SiC [Pnnm], carriers: holes by PBEsol, with HSE06's band energies → hole mobility along the highest-mobility axis (full matrix elements) 200 cm2/V·s, μ(m*_DOS/m_0)^(3/2) for holes 380 cm2/V·s, hole transport lifetime τ_tr 93 fs, thermopower magnitude at a hole density of 10¹⁸ cm⁻³ from the same model 530 uV/K, acoustic-phonon contribution to the hole resistivity, to the nearest 5% 30 %, hole density-of-states effective mass (HSE06 bands) 1.94 m_0